Computed values

Compound, Space group, Theory, Remark, Highest optical phonon frequency at Γ [1/cm]
MgCd2AsClI2, Pm, PET-MAD-S 1.6 (machine-learned potential), without LO-TO splitting, 310